Calculated properties

Compound, Symmetry, Case, Theory, Remark, Result
Sn₂Be₂As₃P, "C2, #5", O_P center, HSE06, further charges may be stable, (+/-) thermodynamic transition level above the valence band edge 0.27 eV; (+/-) thermodynamic transition level below the conduction band edge 1.09 eV; (-/2-) thermodynamic transition level above the valence band edge 1.25 eV; (-/2-) thermodynamic transition level below the conduction band edge 0.11 eV
ZnMgBa, "P2₁/c, #14", -, r2SCAN, -, size of the Mg NMR quadrupolar coupling CQ 6.43 MHz; highest zero-field quadrupole resonance frequency of the Mg nuclei 1.73 MHz; zz component of the Zn electric-field-gradient tensor in its principal axis system 2.03 ×10²¹ V/m²; η of the EFG at Zn 0.75; size of the Zn NMR quadrupolar coupling CQ 5.98 MHz; highest zero-field quadrupole resonance frequency of the Zn nuclei 1.65 MHz
C₁₇H₁₅ClO, "P1̄, #2", -, HSE06, -, calculated smallest valence-to-conduction band separation at the same k-point 2.89 eV; calculated band gap with SOC 2.87 eV
41.8In₂O₃·58.2SnO₂ glass, -, -, r²SCAN+rVV10, a learned potential made the glass; this method failed its lab check; its conductivities tend to be low, AF thermal conductivity at 300 K 0.796 W m⁻¹ K⁻¹; thermal diffusivity coefficient at 300 K 0.324 mm²/s